Computed values

HSE06 predicts that KNiFe2Br8 (space group P1) has a calculated energy gap of 1.46 eV.